First-principles data

Calculations on Mg2Bi2O7 [C2/m] with r2SCAN yield a unit cell volume (22 atoms) of 324.5 Å³.

Calculations on ZnZr4In5 [P4/mmm] with vdW-DF3-opt2 yield a unit cell volume of 213.0 Å³ and a number of atoms in the cell of 10.

With r²SCAN+rVV10, we obtain for GaAl2Te3 [C2/m] a unit cell volume of 748.3 Å³, a number of formula units Z of 4 and a volume per atom of 31.18 Å³.

Calculations on CaReSiO5 [C2/c] with r2SCAN yield a unit cell volume (32 atoms) of 384.0 Å³ and a volume per atom of 12.00 Å³.